When intermetallic ZrFeCo<sub>4</sub> (F-43m) is calculated with r²SCAN, the stiffness coefficient c<sub>11</sub> is 238 GPa, the stiffness coefficient c<sub>12</sub> is 156 GPa and the stiffness coefficient c<sub>44</sub> is 105 GPa.